{"formula": "Zn5S4Se", "sg": "I-4m2", "case": "(100) surface, 5.7 Å film", "xc": "r2SCAN", "average nearest-neighbor distance ⟨d_NN⟩ [Å]": 2.293, "slab thickness d between the centres of the outermost atoms [Å]": 4.307, "minimum interatomic distance [Å]": 2.258}
{"formula": "La3YO6", "sg": "R-3", "xc": "r2SCAN", "net spin moment [Bohr magnetons per atom]": 0.00}
{"formula": "Au2NbVS4(10-11) surface", "sg": "P-6m2", "case": "top layer S, then Au, S and S and, on the other side, top layer S, then Nb", "xc": "r2SCAN", "surface energy γ̄ (mean of top and bottom surfaces) [J m-2]": 1.01, "mean tensile surface stress averaged over in-plane directions [N/m]": 0.7}
{"formula": "Sc3In3UTe8", "sg": "R-3m", "xc": "r2SCAN+rVV10", "magnetic moment on the uranium atom [μ_B]": 2.34}
{"formula": "Nb6C2ON3", "sg": "Cm", "case": "(001) plane strained biaxially by -1.2%", "xc": "SevenNet-l3i5 (machine-learned potential)", "lowest zone-centre optic mode frequency (negative when imaginary) [cm^-1]": 127.6}
{"formula": "TlPbPSe4", "sg": "Pna2_1", "xc": "r2SCAN+rVV10", "volume per atom [Å³/atom]": 28.1}
{"formula": "Na2SrMnBr8", "sg": "P2/m", "xc": "r2SCAN+U+rVV10", "magnitude of the Sr quadrupole coupling constant [MHz]": 40.7, "maximum strontium nuclear quadrupole resonance (NQR) frequency [MHz]": 6.74, "electric field gradient V_zz at Mn [×10²¹ V/m²]": -2.15, "η_Q(Mn)": 0.09, "magnitude of the Mn quadrupole coupling constant [MHz]": 17.2, "maximum manganese nuclear quadrupole resonance (NQR) frequency [MHz]": 5.15}
{"formula": "Sr3Sc2Bi4", "sg": "C2/m", "case": "holes", "xc": "HSE06 with spin–orbit coupling", "Seebeck coefficient α for a doping density of 1e+18/cm³ at 900 K [uV/K]": 170, "Seebeck coefficient α for a doping density of 1e+19/cm³ at 900 K [uV/K]": 217, "Seebeck coefficient α for a doping density of 1e+20/cm³ at 900 K [uV/K]": 242, "Seebeck coefficient α for a doping density of 1e+21/cm³ at 900 K [uV/K]": 93}
{"formula": "Ni5Si", "sg": "Cmmm", "xc": "r2SCAN", "remark": "without LO-TO splitting", "maximum zone-center phonon frequency (no LO-TO splitting) [cm^-1]": 333}
{"formula": "Ga3AlP2Sb2", "sg": "R3m", "xc": "r2SCAN", "lowest zone-centre optic mode frequency (negative when imaginary) [cm^-1]": 43.18}
{"formula": "LiMn2Cl6", "sg": "P1", "xc": "HSE06", "theoretical E_g [eV]": 1.62}
{"formula": "Zr6TiAl5", "sg": "Immm", "xc": "r2SCAN", "electric field gradient V_zz at Ti [×10²¹ V/m²]": -1.41, "η_Q(Ti)": 0.37, "magnitude of the Ti quadrupole coupling constant [MHz]": 8.40, "maximum titanium nuclear quadrupole resonance (NQR) frequency [MHz]": 1.77}
{"formula": "KAgCdS2", "sg": "P2/c", "xc": "PBEsol", "lowest zone-centre optic mode frequency (negative when imaginary) [cm^-1]": 23.78, "ε_∞ (isotropic average)": 5.020, "mean long-wavelength refractive index": 2.241}
{"formula": "InB3Sb2As2", "sg": "Cm", "xc": "PET-OMAD-S (machine-learned potential)", "E_f [eV/atom]": 0.35}
{"formula": "AuGaSn", "sg": "P-1", "xc": "r2SCAN", "theoretical E_g [eV]": 0.00}
{"formula": "Ti2NbC2(131) surface", "sg": "C2/c", "case": "top layer Ti2NbC2, then Ti2NbC2", "xc": "r2SCAN", "work function φ [eV]": 3.89}
{"formula": "Y2Zr3Ga4", "sg": "P2_1/c", "xc": "r2SCAN", "intraband plasma frequency [eV]": 1.54, "r.m.s. Fermi speed [×10⁵ m/s]": 1.87, "product of resistivity and mean free path [×10⁻¹⁶ Ω m²]": 41.6, "lowest plasma frequency ω_p [eV]": 1.36, "largest intraband plasma frequency [eV]": 1.70, "electrical resistivity times electron mean free path (ρ·λ) for transport along the best axis [×10⁻¹⁶ Ω m²]": 34.3}
{"formula": "SrNiBr6", "sg": "R-3m", "case": "same cell size and shape as RaNiBr6", "xc": "HSE06", "lowest zone-centre optic mode frequency (negative when imaginary) [cm^-1]": -26.76}
{"formula": "spinel Co3Se4", "xc": "PBEsol+DMFT at 600 K with a fixed double counting, paramagnetic", "energy gap from paramagnetic DMFT [eV]": 0.0, "mass enhancement m*/m from DFT+DMFT": 1.99, "Sommerfeld coefficient γ per formula unit from DMFT [mJ/(mol K²)]": 23.2, "maximum DMFT instantaneous local moment √⟨m_z²⟩ [μ_B]": 1.73, "largest long-time local moment (z component, paramagnetic DMFT) [μ_B]": 1.05}
{"formula": "interface between ScSi and InAs(001)", "xc": "r2SCAN with HSE06 band edges", "remark": "this method failed a lab check: a barrier's change between two contacts on one III–V crystal; this method failed a lab check: a barrier's change between two nitrides or other such compounds on Si or Ge", "n-type barrier height [eV]": -0.46, "p-type barrier height [eV]": 0.71}
{"formula": "zinc-blende ZnTe", "case": "migration of the Cu_Zn–V_Zn pair, q=-2, unpaired electrons: 1", "xc": "r2SCAN", "remark": "At the lowest form or the saddle a carrier is only weakly bound, and spreads over much of the supercell", "energy barrier for three-dimensional migration [eV]": 1.20, "energy of the highest-lying transition state in which the impurity atom moves [eV]": 0.96}
{"formula": "Ca2PdIn", "sg": "R3m", "xc": "r2SCAN+rVV10", "occupation n_4d per Pd atom": 9.5, "band center ε_4d − E_F of occupied Pd states [eV]": -2.79, "occupation n_5s per In atom": 1.5, "band center ε_5s − E_F of occupied In states [eV]": -5.56, "occupation n_5p per In atom": 3.2, "band center ε_5p − E_F of occupied In states [eV]": -1.64}
{"formula": "indium replacing germanium at the interface between NiGe(001) and Ge(001)", "case": "1.03·10¹⁴ at./cm²", "xc": "HSE06", "remark": "the contact is strongly strained; this method puts another site lower; an idealized interface; the same calculation in r2SCAN failed its lab check", "interfacial segregation energy (Ge bulk reference) [eV]": -1.04, "segregation energy E_seg from the NiGe interior [eV]": -0.52, "E(impurity in NiGe) − E(impurity in Ge) [eV]": -0.52}
{"formula": "Co2NiAl", "sg": "I-4m2", "xc": "r2SCAN with spin–orbit coupling", "orbital contribution to the Ni magnetic moment with spins oriented along the c axis [μ_B]": 0.022}
{"formula": "Al2NbVO8", "sg": "F-43m", "case": "superlattice period 1 + 1", "xc": "TASK", "remark": "doubtful", "m_e* [m_0]": 6.18}
{"formula": "wurtzite-stannite Cu2HgGeS4", "case": "point defect N_S, 2a (0, 0.71, 0.65)", "xc": "DD-RSH-CAM", "acceptor ionization energy (0/−) [eV]": 1.09, "(0/−) charge transition level below the CBM [eV]": 0.50}
{"formula": "LaHfPd2", "sg": "P4/mmm", "xc": "r2SCAN", "magnitude of the Hf quadrupole coupling constant [MHz]": 1185, "maximum hafnium nuclear quadrupole resonance (NQR) frequency [MHz]": 254, "electric field gradient V_zz at Pd [×10²¹ V/m²]": -8.29, "η_Q(Pd)": 0.00, "magnitude of the Pd quadrupole coupling constant [MHz]": 132, "maximum palladium nuclear quadrupole resonance (NQR) frequency [MHz]": 39.7}
{"formula": "interface between RuGa and diamond(111)", "xc": "r2SCAN with HSE06 band edges", "remark": "this method failed its lab check", "n-type barrier height [eV]": 3.92, "p-type barrier height [eV]": 1.37}
{"formula": "KPbMnCl5", "sg": "C2/c", "xc": "r2SCAN+U+rVV10", "maximum sphere-projected spin moment [μ_B]": 4.34}
{"formula": "AgMg2AlSe4(110) surface", "sg": "I-42m", "case": "top layer AgAlSe2, then Se, from the bulk band edges", "xc": "HSE06", "surface ionisation energy [eV]": 6.66}
{"formula": "Cr2MnCo", "sg": "Pmmm", "xc": "r2SCAN", "volume per atom [Å³/atom]": 12.4}
{"formula": "Y8C3O", "sg": "R-3m", "xc": "r2SCAN with the coupling to phonons", "Sommerfeld constant from r2SCAN with any spin-orbit coupling correction included [mJ/(mol K²)]": 18.66}